compound, space group, method, interband ε2 (3 eV), interband ε2 (5 eV)
Cu6AuSi, "P-6m2, #187", r²SCAN, 10, 6.7